When AgCl (P63/mmc) is calculated with r2SCAN+rVV10, the unit cell volume (Z = 2) is 84.08 Å³ and the volume per atom is 21.02 Å³.
We ran hybrid DFT (HSE06) on orthorhombic Ti6NbV2Zn3 (Cmmm) and found that its unit-cell volume is 380.3 Å³ and its number of atoms in the cell is 24.
When A15 Mo3Al (Pm-3n) is calculated with MS2, the volume of the unit cell (Z = 2) is 120.2 Å³.
We ran DFT-PBE on hexagonal SmNi3Sn2 (P6/mmm) and found that its volume of the unit cell is 325.8 Å³ and its number of atoms in the cell is 18.